Computed values

| Compound | Space group | Theory | Refractive index at 589 nm in a direction 33° from the a axis | Refractive index at 589 nm in a direction 27° from the b axis | 589 nm refractive index for polarization 26° off the c-axis |
|---|---|---|---|---|---|
| Cd2B2O5 | P-1 | r2SCAN shifted to the HSE06 gap | 1.72 | 1.79 | 1.81 |